| crystal | symmetry | method | result |
|---|---|---|---|
| CaAgPO4 | I-4 | r2SCAN+D3(BJ) | min. optical phonon freq. at Γ (imag. as negative) 66.40 cm-1; ⟨ε_∞⟩ 2.662; directionally averaged long-wavelength refractive index 1.632; n_e − n_o -0.018 |
| Au2In | Cmcm | HSE06 hybrid DFT | min. optical phonon freq. at Γ (imag. as negative) -33.95 cm-1 |
| Sr2GeSe3 | P-3m1 | r2SCAN meta-GGA | min. optical phonon freq. at Γ (imag. as negative) -45.61 cm-1 |
| Au4BC | P4/mmm | DFT (PBEsol) | min. optical phonon freq. at Γ (imag. as negative) -198.8 cm-1 |